Simulation summary

When Ag4CuCl5 in R3m is calculated with HSE06 hybrid DFT, the unit-cell volume (hexagonal axes) is 775.4 Å³ and the number of atoms in the cell is 30.
When Hg3In2Se6 in R3 is calculated with r2SCAN+rVV10, the unit-cell volume (hexagonal axes, Z = 3) is 953.0 Å³.